crystal  symmetry  system  theory  migration barrier Em for 3D percolation [eV]
Ag₃AsO₄  P4̄3n, #218  V_{Ag} migration, ion charge: 1, path: the easiest that leads in all three directions  r2SCAN on a learned potential's paths  0.28
Bi2ZnO5  Pbca  Zn migration by the vacancy mechanism, charge: 2, path: the easiest that leads in all three directions  r2SCAN on a learned potential's paths  4.69